Computed values

the Cu2MgY(10-10) surface (space group P63/mmc) (top layer a half-occupied layer of Mg, then YCu2) was studied in r2SCAN, where its WF equals 3.37 eV.

A (001) slab of BiSnPt2 (about 15 Å thick ({10-10} on the underlying hexagonal axes), with As for the outermost Bi) was studied in N12, where its WF equals 4.74 eV.

the Co4MgSc5(101) surface (space group P4/mmm) (top layer Co, then Sc and Co) was studied in r2SCAN, where its WF equals 3.65 eV.

Within LDA, the SnZn5Ca6(001) surface (space group Immm) (7.7 Å film) is found to have a WF of 2.31 eV.

Within r2SCAN+rVV10, the (10-10) surface of Nd5Bi3 (space group P63/mcm) is found to have a WF of 3.60 eV.

the Co3LuB2(11-20) surface (space group P6/mmm) (top layer 2 Co, then LuCoB2) was studied in r2SCAN, where its WF equals 4.22 eV.

the C15 Co2Zr(110) surface (space group Fd-3m) (top layer a half-occupied layer of Co, then ZrCo) was studied in r2SCAN, where its WF equals 4.09 eV.

Within r2SCAN+rVV10, the Bi3V(100) surface (space group Pnma) is found to have a WF of 4.26 eV.